Computed values

## BaFe$_{12}$O$_{19}$ (P6$_{3}$mc)
r²SCAN results
unit cell volume (64 atoms): 691.2 Å³
volume per atom: 10.80 Å³

## CuRb$_{2}$Sb (Cmcm)
r²SCAN results
unit cell volume (16 atoms): 581.1 Å³
volume per atom: 36.32 Å³

## MnRh$_{5}$Sc$_{6}$ (Immm)
r²SCAN results
unit cell volume (Z = 2): 407.8 Å³

## MoTa (Pm-3m)
PBEsol results
unit cell volume (Z = 1): 32.64 Å³
volume per atom: 16.32 Å³

## CaPb$_{3}$Te$_{4}$ (Cmmm)
r²SCAN results
unit cell volume (16 atoms): 551.2 Å³

## Hg$_{2}$LiMg$_{3}$ (P4/mmm)
WC results
unit cell volume: 114.6 Å³
number of atoms in the cell: 6

## GeIrU (Pnma)
r²SCAN results
unit cell volume (12 atoms): 228.4 Å³
volume per atom: 19.03 Å³

## ClFr$_{4}$I$_{5}$K$_{2}$ (P-3m1)
HSE06 results
unit cell volume (12 atoms): 644.7 Å³
volume per atom: 53.72 Å³

## Ge3BrI5 (P3m1)
r2SCAN+rVV10 results
unit cell volume (9 atoms): 311.0 Å³
volume per atom: 34.56 Å³

## AgNaSe (P6$_{3}$/mmc)
PBEsol results
unit cell volume (6 atoms): 131.3 Å³

## KInO2 (I-42d)
r²SCAN results
unit cell volume: 285.8 Å³
number of atoms in the cell: 16

## AlAs$_{4}$In$_{3}$ (P-43m)
MACE-MPA-0 (machine-learned potential) results
unit cell volume: 223.8 Å³
number of atoms in the cell: 8